At the HSE06+D3(BJ) level, FeS in P4/nmm, #129 (ε = +2% along [100], all other strain components zero) shows a lowest optical phonon at the zone centre (negative if imaginary) of 272.0 cm⁻¹.

At the SevenNet-l3i5 (machine-learned potential) level, Ag₂HgSiTe₄ in I4̄2m, #121 shows a lowest optical phonon at the zone centre (negative if imaginary) of 23.80 cm⁻¹.

According to r2SCAN meta-GGA, Ir₂Cu₂Ni in R3̄m, #166 has a lowest optical phonon at the zone centre (negative if imaginary) of 68.64 cm⁻¹.

At the MACE-MPA-0 (machine-learned potential) level, AlB3As4 in R3m (at 4 GPa) shows a lowest optical phonon at the zone centre (negative if imaginary) of 61.99 cm⁻¹.